Computed values

Formula & Theory & Remark & Computed insulator bandgap E$_{g}$ [eV] \\
\hline
amorphous Hf0.5Mg0.5O1.09N0.27 on 4H-SiC & dielectric-dependent PBE0 & a learned potential made the glass & 4.79 \\
a-Ta$_{0.6}$Ga$_{0.4}$O$_{2.1}$–4H-SiC interface & dielectric-dependent PBE0 & a learned potential made the glass & 6.058 \\
a-TaYO$_{4}$–4H-SiC interface & dielectric-dependent PBE0 & a learned potential made the glass & 5.93 \\